First-principles data

AlH7B2P2O13 (C2/c) / DFT (r2SCAN) / mean Bader charge (Al) 2.62 e / mean Bader charge (H) 0.64 e / mean Bader charge (B) 2.46 e / mean Bader charge (P) 3.91 e / mean Bader charge (O) -1.53 e
Sc₄C₂SbTe (P6̄m2) / DFT (r2SCAN) / mean Bader charge (Sc) 1.67 e / mean Bader charge (C) -2.24 e / mean Bader charge (Sb) -1.09 e / mean Bader charge (Te) -1.10 e
Pt₃Te₂ (C2/c) / DFT (r2SCAN) / mean Bader charge (Pt) -0.33 e / mean Bader charge (Te) 0.49 e
Rb₂SrThSe₄ (P2/m) / r²SCAN+rVV10 / mean Bader charge (Rb) 0.79 e / mean Bader charge (Sr) 1.50 e / mean Bader charge (Th) 2.26 e / mean Bader charge (Se) -1.34 e
Mg₆HgCd₂ (P6̄2m) / DFT (r2SCAN) / mean Bader charge (Mg) 1.39 e / mean Bader charge (Hg) -3.10 e / mean Bader charge (Cd) -2.63 e
La4Pt3Ag (Pmm2) / DFT (r2SCAN) / mean Bader charge (La) 1.47 e / mean Bader charge (Pt) -1.60 e / mean Bader charge (Ag) -1.07 e
ZrNb₂Ga₄ (I4/mmm) / DFT (r2SCAN) / mean Bader charge (Zr) 1.45 e / mean Bader charge (Nb) 0.64 e / mean Bader charge (Ga) -0.68 e
SnGe₃Te₄ (Pmn2₁) / r²SCAN+rVV10 / mean Bader charge (Sn) 0.68 e / mean Bader charge (Ge) 0.41 e / mean Bader charge (Te) -0.48 e
AlRhF₆ (R3̄) / DFT (r2SCAN) / mean Bader charge (Al) 2.65 e / mean Bader charge (Rh) 1.77 e / mean Bader charge (F) -0.74 e
YRhGe3 (I4mm) / DFT (r2SCAN) / mean Bader charge (Y) 1.76 e / mean Bader charge (Rh) -1.03 e / mean Bader charge (Ge) -0.24 e
Sr₂ZnNbO₆ (C2/m) / DFT (r2SCAN) / mean Bader charge (Sr) 1.64 e / mean Bader charge (Zn) 1.49 e / mean Bader charge (Nb) 2.79 e / mean Bader charge (O) -1.26 e
ScZrN (P3m1) / DFT (r2SCAN) / mean Bader charge (Sc) 1.43 e / mean Bader charge (Zr) 0.58 e / mean Bader charge (N) -2.01 e
Zr2Pd2Al (C2/c) / DFT (r2SCAN) / mean Bader charge (Zr) 1.47 e / mean Bader charge (Pd) -1.66 e / mean Bader charge (Al) 0.38 e
Na₂PuO₄ (Pbam) / r²SCAN+U / mean Bader charge (Na) 0.89 e / mean Bader charge (Pu) 2.65 e / mean Bader charge (O) -1.10 e
Th₆TcIn₂ (P6̄2m) / DFT (r2SCAN) / mean Bader charge (Th) 0.72 e / mean Bader charge (Tc) -1.73 e / mean Bader charge (In) -1.28 e
In₅As₃S₃ (Pmm2) / r²SCAN+rVV10 / mean Bader charge (In) 1.04 e / mean Bader charge (As) -0.84 e / mean Bader charge (S) -0.89 e
C₆H₁₂ClNO₂ (P2₁) / r²SCAN+rVV10 / mean Bader charge (C) 0.38 e / mean Bader charge (H) 0.17 e / mean Bader charge (O) -1.24 e / mean Bader charge (N) -1.10 e / mean Bader charge (Cl) -0.75 e
Mg5AgZn4 (P4/mmm) / DFT (r2SCAN) / mean Bader charge (Mg) 1.54 e / mean Bader charge (Ag) -1.62 e / mean Bader charge (Zn) -1.53 e
Cu₅Au₄Zn (C2/m) / DFT (r2SCAN) / mean Bader charge (Cu) 0.26 e / mean Bader charge (Au) -0.46 e / mean Bader charge (Zn) 0.54 e
Zr₂Pd₃ (Cmcm) / DFT (r2SCAN) / mean Bader charge (Zr) 1.68 e / mean Bader charge (Pd) -1.12 e
Li₃Sc₃HfS₈ (R3̄m) / DFT (r2SCAN) / mean Bader charge (Li) 0.91 e / mean Bader charge (Sc) 1.88 e / mean Bader charge (Hf) 2.26 e / mean Bader charge (S) -1.33 e
Cs₃NaCe₃Te₈ (R3̄m) / r²SCAN+rVV10 / mean Bader charge (Cs) 0.78 e / mean Bader charge (Na) 0.85 e / mean Bader charge (Ce) 1.70 e / mean Bader charge (Te) -1.04 e
CoRuIr₂O₈ (Cmmm) / r²SCAN+U / mean Bader charge (Co) 1.51 e / mean Bader charge (Ru) 1.99 e / mean Bader charge (Ir) 2.02 e / mean Bader charge (O) -0.94 e
Cu2UI8 (C2/m) / r²SCAN+rVV10 / mean Bader charge (Cu) 0.39 e / mean Bader charge (U) 1.93 e / mean Bader charge (I) -0.34 e
Cu₃VSe₂S₂ (Cmm2) / DFT (r2SCAN) / mean Bader charge (Cu) 0.47 e / mean Bader charge (V) 1.42 e / mean Bader charge (Se) -0.63 e / mean Bader charge (S) -0.78 e
AgGaSiS4 (I-4) / DFT (r2SCAN) / mean Bader charge (Ag) 0.46 e / mean Bader charge (Ga) 1.33 e / mean Bader charge (Si) 2.68 e / mean Bader charge (S) -1.12 e
Y₂Pd₅Pt₅ (Pmmm) / DFT (r2SCAN) / mean Bader charge (Y) 1.95 e / mean Bader charge (Pd) -0.29 e / mean Bader charge (Pt) -0.49 e
TaW₂Mo (Immm) / DFT (r2SCAN) / mean Bader charge (Ta) 0.75 e / mean Bader charge (W) -0.30 e / mean Bader charge (Mo) -0.16 e
Zn₄Ga₇Al (P3̄m1) / DFT (r2SCAN) / mean Bader charge (Zn) 0.06 e / mean Bader charge (Ga) -0.16 e / mean Bader charge (Al) 0.88 e
CaGa₂Cl₈ (C2/c) / r²SCAN+rVV10 / mean Bader charge (Ca) 1.64 e / mean Bader charge (Ga) 1.66 e / mean Bader charge (Cl) -0.62 e
TaV₃C₂As₂ (P3m1) / DFT (r2SCAN) / mean Bader charge (Ta) 1.60 e / mean Bader charge (V) 1.35 e / mean Bader charge (C) -1.83 e / mean Bader charge (As) -1.00 e
ZrSeS (P3m1) / r²SCAN+rVV10 / mean Bader charge (Zr) 2.11 e / mean Bader charge (Se) -0.99 e / mean Bader charge (S) -1.12 e